Computed values

| formula | space group | method | average energy of the polar longitudinal-optic modes [meV] |
|---|---|---|---|
| Al5Sb3Te3 | Pmm2 | r2SCAN+rVV10 and r2SCAN | 32 |
| MgTa2N4 | Cmcm | r²SCAN | 71 |
| SnSbO4 | Cmmm | r²SCAN | 58 |
| La2YScSe6 | P21/c | r2SCAN+rVV10 and r2SCAN | 27 |
| LiSi2N3 | Cmc21 | r²SCAN | 109 |
| CsNaS | P4/nmm | r2SCAN+rVV10 and r2SCAN | 26 |
| potassium yttrium telluride KYTe2 | R-3m, #166 | r2SCAN+rVV10 and r2SCAN | 23 |
| Sn3Se2S2 | C2/m, #12 | r2SCAN+rVV10 and r2SCAN | 25 |
| InGaSeS | P-3m1 | r2SCAN+rVV10 and r2SCAN | 33 |
| hafnium palladium aluminum antimonide Hf2Pd2AlSb | I-42d, #122 | r²SCAN | 25 |
| Ba2TeSe2 | I4/mmm, #139 | r2SCAN+rVV10 and r2SCAN | 20 |
| strontium palladium hafnium oxide Sr2PdHfO6 | P2_1/c, #14 | r²SCAN | 63 |